Calculations on BaLaAg3 (Cmcm) with r²SCAN yield a V/N of 29.3 Å³ per atom.
Calculations on FeLa2TiO6 (P2_1/c) with HSE06 yield a V/N of 12.4 Å³ per atom.
Calculations on Sr2MnN3 (Cmce) with r²SCAN yield a V/N of 15.5 Å³ per atom.
With HSE06, we obtain for Hf6HgBiPb (P-6) a V/N of 22.6 Å³ per atom.